calcium tungsten fluoride CaWF$_6$ in Fm$\bar{3}$m
functional: PET-MAD-S 1.6 (machine-learned potential)
cell volume: 605.3 Å³
number of atoms in the cell: 32

In3Ga2As5 in C2
functional: SevenNet-l3i5 (machine-learned potential)
cell volume (20 atoms): 544.6 Å³

calcium aluminum germanide Ca$_3$Al$_2$Ge$_4$ in C2/m
functional: r2SCAN
cell volume: 398.8 Å³
number of formula units Z: 2

Nb-Mo compound NbMo$_5$ in Cmmm
functional: PBEsol
cell volume: 187.4 Å³
number of atoms in the cell: 12

scandium silver sulfide ScAgS$_2$ in P$\bar{3}$m1
functional: PBEsol
cell volume (Z = 1): 73.39 Å³

Sr-Pd-Sn compound SrPd$_2$Sn in R$\bar{3}$m
functional: r2SCAN
cell volume (hexagonal axes): 288.6 Å³
number of atoms in the cell: 12

Li2Ga2Ge2Si8Se3 in P-3m1
functional: r2SCAN+rVV10
cell volume (17 atoms): 359.5 Å³
volume per atom: 21.15 Å³

rubidium niobium sulfide RbNbS$_3$ in Cmc2$_1$
functional: PBEsol
cell volume: 508.6 Å³
number of atoms in the cell: 20

rubidium beryllium fluoride RbBe$_2$F$_5$ in P321
functional: r2SCAN+rVV10
cell volume (8 atoms): 110.1 Å³
volume per atom: 13.76 Å³

cadmium zinc scandium oxide CdZn$_2$Sc$_2$O$_6$ in R3m
functional: PBEsol
cell volume (hexagonal axes): 423.1 Å³
number of formula units Z: 3

Sb$_4$O$_2$S$_2$TeSe in Cm
functional: rev-vdW-DF2
cell volume: 474.0 Å³
number of atoms in the cell: 20
volume per atom: 23.70 Å³

lanthanum rhodium arsenide LaRhAs in I4$_1$md
functional: PBE
cell volume: 267.1 Å³
number of atoms in the cell: 12

Sr$_6$SbP$_2$I$_3$ in C2/m
functional: r2SCAN+rVV10
cell volume (Z = 2): 860.6 Å³
volume per atom: 35.86 Å³

LaScCu2O2Te2 in P4mm
functional: BLYP+U
cell volume: 163.0 Å³
number of atoms in the cell: 8

Li2I3 in R-3c
functional: PET-MAD-S 1.6 (machine-learned potential)
cell volume (hexagonal axes): 908.6 Å³
number of atoms in the cell: 30
volume per atom: 30.29 Å³

WN in Cm
functional: AM05
cell volume: 85.38 Å³
number of atoms in the cell: 8

Cs2PbClI2Br3 in Fmm2
functional: r2SCAN
cell volume: 1446 Å³
number of formula units Z: 4

MnCr3KH12 in P1, no. 1
functional: r2SCAN
cell volume: 180.0 Å³
number of atoms in the cell: 17

barium palladium uranium oxide Ba$_2$PdUO$_6$ in C2/m
functional: r2SCAN
cell volume: 324.2 Å³
number of formula units Z: 2
volume per atom: 16.21 Å³

lanthanum gallium silicide La$_2$GaSi$_5$ in Amm2
functional: HSE06
cell volume (Z = 2): 319.4 Å³

yttrium hafnium nitride YHfN in P$\bar{6}$m2
functional: r2SCAN
cell volume: 105.4 Å³
number of formula units Z: 2

Rh-Zr-Ga compound Rh$_2$ZrGa in Fm$\bar{3}$m
functional: r2SCAN
cell volume (16 atoms): 249.0 Å³

copper indium telluride CuIn$_2$Te$_4$ in I$\bar{4}$
functional: MACE-MPA-0 (machine-learned potential)
cell volume (14 atoms): 472.7 Å³
volume per atom: 33.76 Å³

ordered AlSb$_{0.25}$As$_{0.75}$ in P$\bar{4}$3m
functional: PBEsol
cell volume (8 atoms): 195.5 Å³
volume per atom: 24.44 Å³

zinc carbide Zn$_2$C$_3$ in C2/m
functional: r2SCAN
cell volume (10 atoms): 115.8 Å³

sodium thallium tantalum oxide NaTlTa$_2$O$_6$ in Pnma
functional: r2SCANh
cell volume: 582.4 Å³
number of atoms in the cell: 40
volume per atom: 14.56 Å³

copper indium gallium telluride Cu$_2$InGaTe$_4$ in I$\bar{4}$2m
functional: r2SCAN+D3(BJ)-ATM+SOC
cell volume: 454.6 Å³
number of formula units Z: 2

Se$_5$S$_4$ in P1
functional: PET-OMAD-S+D3(BJ) (machine-learned potential)
cell volume (Z = 1): 191.2 Å³

Li$_2$MgSnSe$_3$S in Pc
functional: SevenNet-0 (machine-learned potential)
cell volume (Z = 2): 408.6 Å³
volume per atom: 25.54 Å³

hafnium ruthenium silicide HfRuSi in Pnma
functional: r2SCAN
cell volume: 188.5 Å³
number of formula units Z: 4

Nb$_2$CAs MAX phase in P6$_3$/mmc
functional: r2SCAN
cell volume: 115.0 Å³
number of formula units Z: 2

Al3N2P in P3m1
functional: PBEsol
cell volume (Z = 1): 79.13 Å³